Simulation summary

Al4Ga2AsP5 in P3m1, no. 156; LDA; unit cell volume 246.5 Å³; number of formula units Z 1; volume per atom 20.54 Å³
Pd3Mg in I4/mmm; PBEsol; unit cell volume (8 atoms) 119.7 Å³; volume per atom 14.96 Å³
FeMo3B3 in Cmcm, no. 63; r2SCAN; volume of the unit cell (28 atoms) 289.2 Å³
half-Heusler magnesium silver antimonide; r2SCAN; volume of the conventional unit cell 286.7 Å³; number of atoms in the cell 12
Ge2Se5 in P21/c; r²SCAN+rVV10; conventional cell volume (Z = 4) 815.4 Å³
ZnAu4AgMg2 in P4/mmm, no. 123; r2SCAN; unit cell volume (8 atoms) 135.5 Å³
SiO2 (silicon dioxide) in Pna21, no. 33; PBE; unit cell volume 185.5 Å³; number of formula units Z 4
Hg3S2Se in P-4m2, no. 115; PBEsol; unit cell volume (12 atoms) 320.8 Å³
GaAu4Sc5 in P4/mmm, no. 123; r2SCAN; unit cell volume 192.6 Å³; number of formula units Z 1
Na2RbP in Pmmn, no. 59; PBEsol; conventional cell volume (8 atoms) 234.2 Å³
Ni15Co2Y2 in R-3m, no. 166; r2SCAN; cell volume V (hexagonal axes) 701.1 Å³; number of formula units Z 3
Mg2HgZn2Te5 in R3m; PET-OMat-S (machine-learned potential); volume of the unit cell (hexagonal axes) 989.5 Å³; number of atoms in the cell 30; volume per atom 32.98 Å³
Ni4GeSi in P-6m2, no. 187; PET-OMat-S (machine-learned potential); volume of the unit cell 68.40 Å³; number of atoms in the cell 6
Cu3CoFe4B4 in Amm2, no. 38; PET-OMat-S (machine-learned potential); unit cell volume 219.9 Å³; number of atoms in the cell 24
MnB2 (manganese diboride) in P6/mmm, no. 191; optB88-vdW; unit cell volume 23.10 Å³; number of formula units Z 1
In2YLaO6 in P4/mmm, no. 123; mBEEF; unit cell volume 139.6 Å³; number of atoms in the cell 10
Pt2CoAl4 in P4/mmm; PBEsol; cell volume 102.8 Å³; number of formula units Z 1; volume per atom 14.68 Å³
YInO3 (yttrium indium oxide) in R32, no. 155; SevenNet-0 (machine-learned potential); volume of the conventional unit cell (hexagonal axes, 30 atoms) 425.5 Å³
C12H12O4 in C2/m, no. 12; HSE06+D3(BJ); cell volume 498.4 Å³; number of formula units Z 2
Na4Al2Sc2Te3Se5 in Cm; PBEsol; unit cell volume 769.4 Å³; number of formula units Z 2
matlockite-type barium fluoroiodide; r²SCAN+rVV10; volume of the unit cell (Z = 2) 170.9 Å³; volume per atom 28.49 Å³
GaBr3 (gallium(III) bromide) in P21/c, no. 14; OFR2; unit-cell volume 511.8 Å³; number of formula units Z 4
Fe2CrV3 in P4/mmm, no. 123; r2SCAN; cell volume V (Z = 1) 76.86 Å³
Pt6ZnMg3Si2 in R3m, no. 160; r2SCAN; volume of the conventional unit cell (hexagonal axes) 571.1 Å³; number of formula units Z 3